Computed values

With r2SCAN, we obtain for orthorhombic Ir2LaB2 (Fddd, No. 70) a CIELAB lightness of 69, a color coordinate a* of -1, a yellowness (b*) of -8 and a C* of 9.
With r2SCAN, we obtain for tetragonal InMn2CrN (P4/mmm, No. 123) a CIELAB lightness of 75, a color coordinate a* of 3, a yellowness (b*) of 2 and a C* of 3.
With r2SCAN, we obtain for orthorhombic AgPdCa (Imma, No. 74) a CIELAB lightness of 80, a color coordinate a* of 5, a yellowness (b*) of 2 and a C* of 5.
With r2SCAN, we obtain for LaMg2InGe (I4mm) a CIELAB lightness of 77, a color coordinate a* of 1, a yellowness (b*) of 1 and a C* of 1.
With r2SCAN, we obtain for orthorhombic Pd4Sc3Y2Si6 (Immm, No. 71) a CIELAB lightness of 75, a color coordinate a* of -1, a yellowness (b*) of 1 and a C* of 1.
With r2SCAN, we obtain for tetragonal Fe2TiSc (P4/mmm, No. 123) a CIELAB lightness of 75, a color coordinate a* of 3, a yellowness (b*) of 2 and a C* of 4.
With r2SCAN, we obtain for orthorhombic Al5CuY6 (Cmmm, No. 65) a CIELAB lightness of 81, a color coordinate a* of 0.00, a yellowness (b*) of 3 and a C* of 3.
Calculations on Ni8PtP2 (Cm) with r2SCAN yield a CIELAB lightness of 80, a color coordinate a* of 1, a yellowness (b*) of 5 and a C* of 5.
With r2SCAN, we obtain for monoclinic Zn6AgPt2 (C2/m, No. 12) a CIELAB lightness of 84, a color coordinate a* of 1, a yellowness (b*) of 6 and a C* of 6.
Calculations on tetragonal Ag4Cu (I4/mmm, No. 139) with r2SCAN yield a CIELAB lightness of 95, a color coordinate a* of 0.00, a yellowness (b*) of 17 and a C* of 17.
Calculations on HfNTe (Pmmn) with r²SCAN+rVV10 yield a CIELAB lightness of 68, a color coordinate a* of -8, a yellowness (b*) of 27 and a C* of 28.
Calculations on tetragonal PtNi3Ca2As4 (P-4m2, No. 115) with r2SCAN yield a CIELAB lightness of 75, a color coordinate a* of 8, a yellowness (b*) of 14 and a C* of 16.